Calculated properties

GaAs/In0.1875Al0.0625Ga0.75As0.5P0.5 on GaAs(001) / HSE06 with spin–orbit coupling / conduction-band edge of the second layer above that of the first layer 0.150 eV / valence-band edge of the first layer above that of the second layer 0.235 eV / calculated Eg(first layer) 1.30 eV / calculated Eg(second layer) 1.69 eV